Calculated properties

DFT (r2SCAN) run on Mg2PdF8 (C2/m) finished: root-mean-square displacement of magnesium atoms along a at 298 K = 0.084 angstrom, rms displacement of Mg along the b axis at 298 K = 0.085 angstrom, rms displacement of Mg along c at 298 K = 0.090 angstrom, root-mean-square displacement of palladium atoms along a at 298 K = 0.076 angstrom, rms displacement of Pd along the b axis at 298 K = 0.066 angstrom, rms displacement of Pd along c at 298 K = 0.081 angstrom
DD-RSH-CAM run on magnesium metaniobate (Pbcn, No. 60), interstitial H (Hᵢ) finished: emission bandwidth at 300 K for hole capture by a center of charge 0 = 0.76 eV
r2SCAN+rVV10 run on Y2O2Se (I4/mmm) finished: total magnetic moment per atom = 0.00 μB per atom
SOGGA run on emplectite BiCuS₂, -2.4% uniaxial deformation along [001], cell otherwise fixed finished: theoretical energy band gap = 0.43 eV [measured: unstrained BiCuS2 (Pnma): band gap 1.65 eV]
DFT (r2SCAN) run on CoMgY₃ (P-1, No. 2) finished: Y 4d partial density of states at the Fermi level per eV per Y atom = 0.99, Co 3d partial density of states at the Fermi level per eV per Co atom = 0.49
r2SCAN+rVV10 run on Be₃Sb₂P₄ (C2/m, No. 12) finished: density = 3.75 g/cm^3, signed distance to the hull of all other phases (positive above) = 67 meV atom⁻¹, crystal binding energy relative to isolated atoms = 3.72 eV/atom
r2SCAN+U run on FeTiV4O12 (C2) finished: maximum integrated spin magnetization within an atomic sphere = 3.46 Bohr magnetons
r2SCAN shifted to the HSE06 gap run on LiGdS2 (R-3m) finished: long-wavelength limit of the optical refractive index n_∞ = 2.36, ε_inf = 5.58, RI at 589 nm = 2.50, long-wavelength Δn = 0.104, birefringence Δn at 589 nm = 0.129, reciprocal dispersive power = 13
r2SCAN+U run on Tl2CdMoF6 (Fm-3m) finished: 6s-projected electron count per Tl site in the occupied bands = 1.9, thallium 6s band centre (filled states only, Fermi level at zero) = -6.32 eV, 6p-projected electron count per Tl site in the occupied bands = 0.6, thallium 6p band centre (filled states only, Fermi level at zero) = -4.97 eV, 4d-projected electron count per Cd site in the occupied bands = 10, cadmium 4d band centre (filled states only, Fermi level at zero) = -9.83 eV
r2SCAN+rVV10 run on WRuO₄N (C2/m, No. 12) finished: volume per atom = 11.9 A^3/atom
DFT (r2SCAN) run on Rb₂AgBF₆ (P1, No. 1) finished: density of states effective mass for electrons = 0.75 m₀, effective conduction band density of states (300 K) = 1.6e+19 cm⁻³, energy separation to the next conduction band = 3.58 eV, m_h* = 17 m₀, hole DOS effective mass = 20 m₀, effective density of states in the valence band at 300 K = 2.3e+21 cm⁻³
RS-DDH run on TlKRb₂Cl₄ (P2/m, No. 10), in the Rb₂KTlBr₄ lattice finished: theoretical minimum vertical band gap = 6.920 eV
r2SCAN+rVV10 run on UCuRbSe₃ (Cmcm, No. 63) finished: formation enthalpy = -1.32 eV/atom
DFT (r2SCAN) run on ordered In₀.₇₅Al₀.₂₅P (I-42m, No. 121) finished: B_0 = 74 GPa
DFT (r2SCAN) run on GaNbMn₂ (P4/mmm, No. 123) finished: average Bader volume of Mn = 13.5 Å³, average Bader volume of Nb = 15.9 Å³, average Bader volume of Ga = 16.4 Å³
r2SCAN with spin–orbit coupling run on C₉H₁₄N₄NiS₄ (P-1, No. 2) finished: energy separation of the spin-split valence bands = 0.00 meV, valence-band spin-splitting constant = 0.00 eV Å, magnitude of the conduction-band spin splitting = 0.00 meV, spin-splitting coefficient α for conduction electrons = 0.00 eV Å
DFT (r2SCAN) run on ZnCu₂ (Cmmm, No. 65) finished: Cu–Zn nearest-neighbor distance = 2.55 angstrom, nearest-neighbour spacing d(Cu–Cu) = 2.56 angstrom
DFT (r2SCAN) run on Rh₂Ni₃ (I4/mmm, No. 139) finished: volume per atom = 12.1 A^3/atom
DFT (r2SCAN) run on ErNaO₂ (R-3m, No. 166) finished: Er–O nearest-neighbor distance = 2.26 angstrom, Na–O nearest-neighbor distance = 2.50 angstrom
r2SCAN+rVV10 run on RuAl (110)–monolayer MoS₂ interface finished: unrelaxed W_sep = 1.636 J/m², interface distance d = 2.273 angstrom, work function Φ of the contact = 4.859 eV, vacuum level change (sheet-covered minus bare surface) = 0.093 eV
DFT (r2SCAN) run on V₂PaBiO₈ (I-4m2, No. 119) finished: 5f-projected electron count per Pa site in the occupied bands = 1.5, protactinium 5f band centre (filled states only, Fermi level at zero) = -4.19 eV, 3d-projected electron count per V site in the occupied bands = 3.0, vanadium 3d band centre (filled states only, Fermi level at zero) = -4.98 eV, 2p-projected electron count per O site in the occupied bands = 4.8, oxygen 2p band centre (filled states only, Fermi level at zero) = -5.28 eV
r2SCAN+rVV10 run on SrAuScTe3 (Cmcm) finished: absolute value of the nuclear quadrupole coupling constant of scandium = 9.43 MHz, highest-frequency Sc NQR line = 1.93 MHz
r2SCAN+rVV10 run on ordered Mg₀.₂₅Hg₀.₂₅Cd₀.₅S (I-42m, No. 121), self-trapped hole (remark: no self-trapped carrier was found) finished: energy gain upon self-trapping = 0.00 eV
a learned potential run on amorphous Al40.5Y36Si13.5Ti10 oxide finished: density = 3.867 g/cm^3, total atomic number density = 78.78 atoms/nm³, mean cation coordination number = 5.297